We ran DFT (r2SCAN) on Y2H2S (space group P-3m1) and found that its Y 4d contribution to N(E_F) in states per eV per Y atom is 0.32, its H 1s contribution to N(E_F) in states per eV per H atom is 0.004 and its S 3p contribution to N(E_F) in states per eV per S atom is 0.024. When fluorite-type CoSi2 (space group Fm-3m) (-1% biaxial strain in the (001) plane) is calculated with OFR2, the electronic density of states near the Fermi level (within about 0.2 eV) is 0.339 states/eV per atom, the average Fermi velocity is 7.475 10⁵ m/s, the strain energy E_s is 1.837 meV atom⁻¹ and the mean in-plane normal stress in the tension-positive convention is -2.260 GPa.